Calculated properties

Task: estimate the r2SCAN result for a (1 1 0) slab of orthorhombic CaNiPt (Imma) (terminated by NiPt over Ca).
Answer: WF 4.19 eV

Q: What does r2SCAN give for a (1 0 0) slab of cubic Tb4PtGa12 (Im-3m) (terminated by PtGa8 over Ga)?
A: The WF is 4.16 eV.

Task: estimate the r2SCAN result for a (0 0 1) slab of orthorhombic MgPd2As (Pnma) (11.2 Å film).
Answer: WF 4.50 eV

Q: What does LDA give for a (1 1 0) slab of orthorhombic Ag7Al3 (Pmm2) (4.7 Å film)?
A: The WF is 4.62 eV.

Task: estimate the r2SCAN result for a (2 1 0) slab of monoclinic VTcSi4 (P21/m).
Answer: WF 4.48 eV

Q: What does r2SCAN give for a (10-10) slab of hexagonal LaCuIn (P-62m) (terminated by La over Cu)?
A: The WF is 2.77 eV.

Q: What does r2SCAN give for a (1 1 0) slab of tetragonal NaCr4N4 (I4/m)?
A: The WF is 2.33 eV.

Q: What does r2SCAN give for a (1 0 0) slab of tetragonal Ni8Ge (I4/mmm) (terminated by a half layer of Ni2Ge over 3 Ni)?
A: The WF is 4.60 eV.

Task: estimate the r2SCAN result for a (1 1 0) slab of monoclinic CaAu2Si (P21/c).
Answer: WF 3.03 eV

Task: estimate the HSE06 result for the (11-20) surface of BaCuSi (P-6m2) (10.3 Å film).
Answer: WF 2.83 eV

Task: estimate the r2SCAN result for a (2 1 0) slab of orthorhombic SmPdGa (Pnma).
Answer: WF 3.46 eV

Q: What does r2SCAN+rVV10 give for a (4 0 -1) slab of monoclinic Co2PdNb4Se12 (C2/m) (terminated by a half layer of Se over Se (out of PdSe2), Se, Co, Nb, Nb, Se, 2 Se, Se, PdSe (out of PdSe2), Se, a half layer of Se and Se)?
A: The WF is 5.45 eV.

Q: What does SCAN+rVV10 give for a film with its surfaces parallel to the (100) planes of ScGeTe (about 10 Å thick (on the ordered crystal's own axes), with Se for the outermost Te)?
A: The WF is 4.24 eV.

Q: What does r2SCAN give for a (1 0 1) slab of orthorhombic CaAu2 (Imma) (terminated by 2 Au over Ca)?
A: The WF is 4.45 eV.

Q: What does r2SCAN give for a (1 1 0) slab of tetragonal Nb5Ga3 (I4/mcm) (terminated by a half layer of Ga over 2 Nb)?
A: The WF is 4.23 eV.

Task: estimate the r2SCAN result for the (011) surface of Ba2YbCu3O7 (Pmmm) (ending in O over O and YbCu).
Answer: WF 5.51 eV

Q: What does r2SCAN give for a (1 0 0) slab of orthorhombic FePtSi (Pnma)?
A: The WF is 4.36 eV.

Task: estimate the r2SCAN result for a (7 1 -2) slab of monoclinic Os4Al13 (C2/m) (terminated by Os4Al13 over Os4Al13).
Answer: WF 4.58 eV

Q: What does r2SCAN give for the (01-15) surface of CaHf2N2 (R-3m)?
A: The WF is 3.04 eV.

Task: estimate the r2SCAN+rVV10 result for a (01-18) slab of rhombohedral Hg3In4S (R-3m).
Answer: WF 3.97 eV

Task: estimate the r2SCAN result for a (10-10) slab of hexagonal ScZrIn (P63/mmc) (terminated by ScIn over 2 Zr).
Answer: WF 3.65 eV

Task: estimate the r2SCAN+rVV10 result for a (10-10) slab of hexagonal La2Al2I (P63/mmc) (terminated by Al2I over 4 La).
Answer: WF 3.92 eV

Q: What does r2SCAN give for a (1 3 1) slab of monoclinic HfZr4N6 (C2/m)?
A: The WF is 2.55 eV.

Q: What does r2SCAN give for the (10-10) surface of ZrCo3B2 (P6/mmm) (ending in ZrCo over B)?
A: The WF is 4.80 eV.